DFT results

Task: estimate the r²SCAN, quasi-harmonic to first order, at constant pressure, with the electrons' part, if any result for Cu<sub>2</sub>BeGeSe<sub>4</sub> (I-4).
Answer: r2SCAN-calculated heat capacity Cp at 300 K 184.8 J/(mol K)